{"formula": "Rh8Pt", "sg": "I4/mmm", "xc": "r2SCAN", "formation energy [eV per atom]": 0.0}
{"formula": "TlSbP2S6", "sg": "P2_1", "xc": "r2SCAN+rVV10", "bulk modulus [GPa]": 22}
{"formula": "SmGdO2Cl2", "sg": "P4mm", "xc": "r2SCAN shifted to the HSE06 gap", "zero-frequency electronic refractive index": 1.96, "high-frequency dielectric constant ε∞": 3.85, "real part of the complex refractive index at 589 nm": 1.99, "birefringence Δn at long wavelengths": 0.039, "birefringence (λ = 589 nm)": 0.040, "Abbe no.": 49}
{"formula": "copper magnesium iron oxide (CuMg14FeO16)", "sg": "Pmmm", "xc": "r2SCAN+U", "stiffness coefficient c44 [GPa]": 140, "stiffness coefficient c55 [GPa]": 145, "stiffness coefficient c66 [GPa]": 141}
{"formula": "aluminum molybdenum oxide (AlMoO3)", "sg": "P2_1/m", "xc": "HSE06", "calculated minimum direct band gap [eV]": 2.86}
{"formula": "intermetallic Hf2ZrIr6Pt3", "sg": "C2/m", "case": "biaxial ε∥ = -1.5%, (001) plane", "xc": "HSEsol", "D(E) averaged from about 0.4 eV below to about 0.4 eV above EF [states/eV per atom]": 0.301, "strain energy per atom [meV per atom]": 15.59, "average in-plane normal stress (+ tensile, − compressive) [GPa]": -11.51}
{"formula": "KAs4O6I", "sg": "P6/mmm", "case": "free carriers (electrons)", "xc": "HSE06 + spin-orbit coupling", "maximum power factor per unit relaxation time (PF/τ) at 300 K [×10¹⁰ W/(m K² s)]": 9.6, "maximum power factor per unit relaxation time (PF/τ) at 600 K [×10¹⁰ W/(m K² s)]": 29, "maximum power factor per unit relaxation time (PF/τ) at 900 K [×10¹⁰ W/(m K² s)]": 53}
{"formula": "lanthanum tin chloride (La2SnCl2)", "sg": "P-3m1", "xc": "r2SCAN+rVV10", "EFG Vzz (La) [×10²¹ V/m²]": 1.52, "ηQ(La)": 0.00, "magnitude of the La quadrupole coupling constant [MHz]": 7.57, "frequency of the uppermost La NQR line [MHz]": 1.62, "EFG Vzz (Sn) [×10²¹ V/m²]": -1.37, "ηQ(Sn)": 0.00}
{"formula": "lithium barium gallium phosphide (LiBaGaP2)", "sg": "C2/m", "case": "(1 0 0) face, 16.2 Å thick layer", "xc": "PBEsol", "surface EA [eV]": 2.9}
{"formula": "ordered Sr0.5Ca0.5O2", "sg": "C2", "case": "temperature: 600, bands: hse06, doping: 19", "xc": "Boltzmann transport with scattering in proportion to the density of states (r2SCAN's bands fitted to HSE06's, with spin-orbit coupling)", "S (ne = 10¹⁹ cm⁻³, T = 600 K, τ⁻¹ ∝ DOS) [μV K⁻¹]": -457, "thermoelectric power for 10¹⁹ holes/cm³ at 600 K in the DOS scattering model [μV K⁻¹]": 428}
{"formula": "intermetallic Sc3Cu8Ag", "sg": "P3m1", "xc": "r2SCAN", "L* (CIELAB colour)": 79, "redness (a*)": 2, "colour coordinate b*": 4, "CIELAB chroma C*": 5}
{"formula": "KNaGeO3", "sg": "Pna21", "case": "(010) surface, ending in K over O", "xc": "r2SCAN", "outward relaxation of surface K atoms relative to the slab center [Å]": 0.06}